According to r2SCAN+rVV10, RuI₃Br (P2₁/m, no. 11) has a cell volume per atom of 32.0 Å³/atom.